Simulation summary

* monoclinic Bi2O6S in C2/c: r2SCAN unit cell volume (Z = 4) 472.3 Å³
* trigonal In4As2Se3 in P3m1: r2SCAN+rVV10 unit cell volume (9 atoms) 247.9 Å³, volume per atom 27.54 Å³
* orthorhombic AuBaSeF in Cmme: r2SCAN unit cell volume 378.4 Å³, number of formula units Z 4, volume per atom 23.65 Å³
* tetragonal AlScLa2O6 in I4/m: r2SCAN unit cell volume (20 atoms) 240.6 Å³, volume per atom 12.03 Å³
* monoclinic AlPO4 in Cm: r2SCAN unit cell volume (Z = 2) 187.7 Å³
* tetragonal In4PdNi in P4/mmm: PBEsol unit cell volume 121.9 Å³, number of atoms in the cell 6
* hexagonal Al9Mn2La in P6/mmm: r2SCAN unit cell volume (12 atoms) 214.3 Å³
* CrMo2Si2C5 in P3m1: LDA unit cell volume (Z = 1) 110.5 Å³, volume per atom 11.05 Å³
* Ga3AlN4 in P3m1: PBEsol unit cell volume 89.11 Å³, number of formula units Z 1
* tetragonal PbCo2LaSi in I4mm: PBEsol unit cell volume (Z = 2) 183.3 Å³
* monoclinic AlIn2Sc2N5 in C2/m: PET-OMat-S (machine-learned potential) unit cell volume 231.2 Å³, number of formula units Z 2
* hexagonal Pb2Nb in P6222: PET-MAD-S 1.6 (machine-learned potential) unit cell volume (9 atoms) 208.7 Å³
* monoclinic U2ScLiO4Cl8 in C2/m: r2SCAN+rVV10 unit cell volume (32 atoms) 706.6 Å³
* monoclinic TaLaO4 in P21: HSE06 unit cell volume (24 atoms) 328.3 Å³
* tetragonal Sn2ZrTiP2 in P4mm: HSE06 unit cell volume 118.3 Å³, number of formula units Z 1
* W2MoSi6 in C222: PBEsol unit cell volume (Z = 2) 238.8 Å³, volume per atom 13.26 Å³
* orthorhombic Zn2NF in Fddd: MS1 unit cell volume (32 atoms) 361.7 Å³, volume per atom 11.30 Å³
* rhombohedral PuSrO4 in R-3m: PBEsol unit cell volume (hexagonal axes, 18 atoms) 238.4 Å³, volume per atom 13.24 Å³
* rhombohedral LaBaNO in R3m: r2SCAN unit cell volume (hexagonal axes, 12 atoms) 238.9 Å³
* WS3 in P4/nmm: PET-OMat-S (machine-learned potential) unit cell volume (Z = 2) 260.1 Å³
* rock-salt SnS in Fm-3m: PET-OMAD-S (machine-learned potential) unit cell volume (8 atoms) 189.0 Å³
* monoclinic H2CdO2 in Cm: LDA unit cell volume (Z = 4) 184.6 Å³
* cubic Al2RuMn in Fm-3m: r2SCAN unit cell volume 217.0 Å³, number of atoms in the cell 16
* TaNbN2 in C2/m: CHGNet 0.3.0 (machine-learned potential) unit cell volume 175.4 Å³, number of atoms in the cell 16